Task: estimate the rVV10 result for TlF (space group P4/nmm).
Answer: conventional cell volume 86.00 Å³, number of atoms in the cell 4 and volume per atom 21.50 Å³

Q: What does PBEsol give for InAlGa2P3Sb (space group Pm, monoclinic)?
A: The unit-cell volume (16 atoms) is 376.8 Å³.

Q: What does r2SCAN give for MgZnS2 (space group I-42d, tetragonal)?
A: The volume of the conventional unit cell is 337.6 Å³ and the number of formula units Z is 4.

Task: estimate the PBE result for Sr3CdFe2O6 (space group C2/m, monoclinic).
Answer: conventional cell volume 349.0 Å³, number of formula units Z 2 and volume per atom 14.54 Å³

Q: What does PBEsol give for anatase-type ZrO2 (space group I41/amd)?
A: The unit cell volume (Z = 4) is 170.7 Å³.

Task: estimate the PET-OMAD-S (machine-learned potential) result for TlBiBr4 (space group Cmmm, orthorhombic).
Answer: volume of the conventional unit cell 466.8 Å³ and number of atoms in the cell 12

Q: What does PET-OMat-S (machine-learned potential) give for TiZnGa2 (space group C2/m)?
A: The volume of the conventional unit cell is 123.0 Å³ and the number of atoms in the cell is 8.

Task: estimate the r2SCAN result for MnB3 (space group C2/m).
Answer: unit cell volume (Z = 4) 118.9 Å³ and volume per atom 7.434 Å³

Q: What does PET-OMAD-S (machine-learned potential) give for SiSn (space group P63mc)?
A: The unit cell volume is 107.5 Å³ and the number of formula units Z is 2.

Task: estimate the r2SCAN result for Nb3Ni (space group Pm-3n).
Answer: unit cell volume (8 atoms) 130.3 Å³

Task: estimate the r2SCAN result for UNi3B2 (space group P6/mmm).
Answer: volume of the conventional unit cell 66.48 Å³ and number of atoms in the cell 6

Task: estimate the SevenNet-l3i5 (machine-learned potential) result for WTi2VSi4 (space group Pmm2, orthorhombic) (remark: doubtful: it relaxed to a cell whose proportions differ from the given one's by over 8%).
Answer: cell volume 114.4 Å³ and number of formula units Z 1